Computed values

Within DFT (r2SCAN), SrMgTaPt2 (I-4m2) is found to have a unit cell volume of 215.6 Å³ and a number of atoms in the cell of 10. Within MACE-MPA-0 (machine-learned potential), BeCuAgSnTe₄ (I-4) is found to have a unit-cell volume of 468.7 Å³ and a number of formula units Z of 2. Within DFT (r2SCAN), Pt₈Cd (I4/mmm) is found to have a unit-cell volume (Z = 2) of 282.1 Å³. r-BS was studied in rev-vdW-DF2, where its unit cell volume (hexagonal axes) equals 163.8 Å³, its number of formula units Z equals 6 and its volume per atom equals 13.65 Å³. WB (P2₁/m) was studied in DFT (r2SCAN), where its cell volume V (4 atoms) equals 41.38 Å³. Zr₂Co₂Li (Immm) was studied in optB86b-vdW, where its unit cell volume (Z = 2) equals 154.0 Å³ and its volume per atom equals 15.40 Å³. TaRhAu (I4mm) was studied in DFT (r2SCAN), where its volume of the conventional unit cell equals 98.04 Å³ and its number of atoms in the cell equals 6. NaLi₂AgIn₂Ga₂S₈ (C2) was studied in PET-OMAD-S (machine-learned potential), where its volume of the conventional unit cell (Z = 2) equals 717.0 Å³. Heusler MnRu₂Sb was studied in r²SCAN+rVV10, where its unit cell volume equals 236.7 Å³ and its number of atoms in the cell equals 16. Within DFT (PBEsol), Mg₂Co₃Ni₃C₂ (P-4m2) is found to have a unit-cell volume of 105.2 Å³, a number of atoms in the cell of 10 and a volume per atom of 10.52 Å³. Sc₂H₂ClBr₃ (P3m1) was studied in BEEF-vdW, where its volume of the unit cell equals 161.8 Å³ and its number of atoms in the cell equals 8. Ge(TeO₃)₂ (P2₁/c) was studied in DFT (r2SCAN), where its conventional cell volume equals 276.1 Å³ and its number of atoms in the cell equals 18. La₂Au₂In (P4/mbm) was studied in DFT (r2SCAN), where its unit cell volume (10 atoms) equals 267.5 Å³. MgFe₆Ge₄ (R-3m) was studied in SevenNet-l3i5 (machine-learned potential), where its volume of the unit cell (hexagonal axes) equals 438.5 Å³ and its number of atoms in the cell equals 33. Al₄AsPTe₃ (P-6m2) was studied in MACE-MPA-0 (machine-learned potential), where its unit cell volume (Z = 1) equals 242.4 Å³. LiSbTe2 (R-3m) was studied in PET-OMAD-S (machine-learned potential), where its volume of the conventional unit cell (hexagonal axes, 12 atoms) equals 327.7 Å³. Within SevenNet-0 (machine-learned potential), HfTiSO (P3m1) is found to have a cell volume (Z = 1) of 54.99 Å³. OsSbP (Pmn2₁) was studied in DFT (r2SCAN), where its unit cell volume equals 108.4 Å³, its number of atoms in the cell equals 6 and its volume per atom equals 18.07 Å³. Within DFT (r2SCAN), BaLa₃As₃S (P3m1) is found to have a unit-cell volume of 2200 Å³ and a number of atoms in the cell of 72. Within DFT (r2SCAN), ReCo₅ (Pmmn) is found to have a conventional cell volume (Z = 2) of 133.4 Å³ and a volume per atom of 11.12 Å³. InS (R3m) was studied in r²SCAN+D3(BJ), where its unit cell volume (hexagonal axes, 12 atoms) equals 316.4 Å³. Na₃TlCl₄ (Pm-3m) was studied in DFT (r2SCAN), where its unit cell volume (Z = 1) equals 210.8 Å³ and its volume per atom equals 26.35 Å³. Within DFT (PBEsol), ordered CdS₀.₇₅Se₀.₁₂₅Te₀.₁₂₅ (R3m) is found to have a conventional cell volume (hexagonal axes, 48 atoms) of 1256 Å³. Within WC, KMgP (P4/nmm) is found to have a cell volume V (6 atoms) of 147.2 Å³.